Computed values

tetragonal AgAu₅P (P4/mmm) by PET-OMat-S (machine-learned potential) → volume of the unit cell 127.5 Å³, number of atoms in the cell 7, volume per atom 18.22 Å³